{"formula": "tetragonal WTaCuO6", "sg": "P-421m", "xc": "HSE06 hybrid DFT", "cell volume V (Z = 2) [Å³]": 216.5}
{"formula": "cubic CdBa2H6", "sg": "Fm-3m", "xc": "GGA-PBEsol", "conventional cell volume [Å³]": 516.4, "number of atoms in the cell": 36}
{"formula": "triclinic KPH", "sg": "P1", "xc": "GGA-PBEsol", "volume of the conventional unit cell (6 atoms) [Å³]": 143.6}
{"formula": "tetragonal Pt2OCl2", "sg": "I41/amd", "xc": "HSE06 hybrid DFT", "unit-cell volume (Z = 4) [Å³]": 418.2}
{"formula": "monoclinic RuHf2Ge", "sg": "P21/m", "xc": "SevenNet-0 (machine-learned potential)", "cell volume V [Å³]": 147.0, "number of atoms in the cell": 8}
{"formula": "CoPS3", "sg": "C2/m", "xc": "rVV10", "volume of the conventional unit cell (20 atoms) [Å³]": 361.2}
{"formula": "La2IrI2", "sg": "R-3m", "xc": "r2SCAN+rVV10", "unit cell volume (hexagonal axes) [Å³]": 517.2, "number of atoms in the cell": 15}
{"formula": "tetragonal Ti2HgCaO6", "sg": "I-42m", "xc": "r2SCAN meta-GGA", "cell volume V [Å³]": 225.8, "number of atoms in the cell": 20}
{"formula": "tetragonal In2Cu2Ni2TiHf", "sg": "I-4", "xc": "MACE-MPA-0 (machine-learned potential)", "cell volume [Å³]": 515.3, "number of formula units Z": 4}
{"formula": "trigonal BiC2H2TeCl", "sg": "P3", "xc": "rev-vdW-DF2", "cell volume V (Z = 3) [Å³]": 389.1, "volume per atom [Å³]": 18.53}
{"formula": "rhombohedral Zr5B4", "sg": "R-3m", "xc": "r2SCAN meta-GGA", "cell volume (hexagonal axes) [Å³]": 434.7, "number of formula units Z": 3, "volume per atom [Å³]": 16.10}
{"formula": "hexagonal AlRbAsH", "sg": "P63mc", "xc": "r2SCAN meta-GGA", "cell volume (8 atoms) [Å³]": 186.1}
{"formula": "TaCoCu4", "sg": "F-43m", "xc": "GGA-PBEsol", "unit-cell volume [Å³]": 289.2, "number of atoms in the cell": 24}
{"formula": "rhombohedral VTi4C2N3", "sg": "R-3m", "xc": "r2SCAN meta-GGA", "unit-cell volume (hexagonal axes) [Å³]": 284.4, "number of atoms in the cell": 30, "volume per atom [Å³]": 9.480}
{"formula": "BaSrPo2", "sg": "P4/mmm", "xc": "r2SCAN meta-GGA", "unit-cell volume (4 atoms) [Å³]": 174.6, "volume per atom [Å³]": 43.65}
{"formula": "orthorhombic Al6Zn2Cu4Th", "sg": "Immm", "xc": "r2SCAN+rVV10", "conventional cell volume (26 atoms) [Å³]": 390.5}
{"formula": "trigonal ZnCd3Se2Te2", "sg": "P3m1", "xc": "GGA-PBE", "conventional cell volume [Å³]": 250.7, "number of atoms in the cell": 8, "volume per atom [Å³]": 31.34}
{"formula": "tetragonal Ni4PdFe3Mn2", "sg": "P4mm", "xc": "GGA-PBE", "conventional cell volume (Z = 1) [Å³]": 122.7}
{"formula": "La2Si2O7", "sg": "C2/m", "xc": "GGA-PBE", "conventional cell volume [Å³]": 330.2, "number of formula units Z": 2, "volume per atom [Å³]": 15.01}
{"formula": "tetragonal WEu2B2", "sg": "P42/mnm", "xc": "PBE+U", "cell volume V [Å³]": 417.6, "number of formula units Z": 4, "volume per atom [Å³]": 20.88}
{"formula": "Mg2Ir2Sn", "sg": "C2/c", "xc": "r2SCAN meta-GGA", "unit cell volume (Z = 4) [Å³]": 376.0, "volume per atom [Å³]": 18.80}
{"formula": "ZrV3C", "sg": "Pnma", "xc": "r2SCAN meta-GGA", "unit-cell volume (20 atoms) [Å³]": 260.2}
{"formula": "monoclinic ZnHgBe2Te4", "sg": "Cm", "xc": "MACE-MPA-0+D3(BJ) (machine-learned potential)", "volume of the conventional unit cell [Å³]": 427.6, "number of formula units Z": 2, "volume per atom [Å³]": 26.72}
{"formula": "Os", "sg": "P63/mmc", "xc": "optB86b-vdW", "cell volume [Å³]": 28.33, "number of atoms in the cell": 2, "volume per atom [Å³]": 14.17}
{"formula": "cubic PtZrBa2O6", "sg": "Fm-3m", "xc": "PET-OMat-S (machine-learned potential)", "unit-cell volume (40 atoms) [Å³]": 568.7}
{"formula": "orthorhombic Ta2C", "sg": "Pnma", "xc": "GGA-PBEsol", "unit cell volume (12 atoms) [Å³]": 163.3, "volume per atom [Å³]": 13.61}
{"formula": "tetragonal Pt3Pd12Mg", "sg": "P4/mmm", "xc": "r2SCAN meta-GGA", "unit cell volume [Å³]": 240.6, "number of atoms in the cell": 16, "volume per atom [Å³]": 15.04}
{"formula": "LiNbO2", "sg": "P63/mmc", "xc": "CHGNet 0.3.0 (machine-learned potential)", "volume of the conventional unit cell (8 atoms) [Å³]": 79.70, "volume per atom [Å³]": 9.963}
{"formula": "Co2Ga2Sn", "sg": "P-3m1", "xc": "MACE-MPA-0 (machine-learned potential)", "unit-cell volume [Å³]": 77.04, "number of atoms in the cell": 5}
{"formula": "PdCu2Al", "sg": "P4/mmm", "xc": "DFT-LDA", "volume of the unit cell [Å³]": 49.24, "number of formula units Z": 1, "volume per atom [Å³]": 12.31}
{"formula": "tetragonal ZrCoLa2O6", "sg": "P4/mmm", "xc": "GGA-PBEsol", "cell volume [Å³]": 125.4, "number of atoms in the cell": 10, "volume per atom [Å³]": 12.54}
{"formula": "tetragonal Ga2IrRuLa", "sg": "I-4m2", "xc": "BLYP", "unit cell volume (Z = 2) [Å³]": 203.1}